Computed values

- SrInAgSe3 (space group Cmcm): HSE12+SOC cell volume V (24 atoms) 597.5 Å³, volume per atom 24.89 Å³
- AlGeTe (space group P63mc): vdW-DF3-opt2 cell volume V (12 atoms) 338.6 Å³
- fcc copper: PBE cell volume V 48.01 Å³, number of atoms in the cell 4, volume per atom 12.00 Å³
- Ba2LaTaO6 (space group R-3): PBE cell volume V (hexagonal axes) 497.1 Å³, number of atoms in the cell 30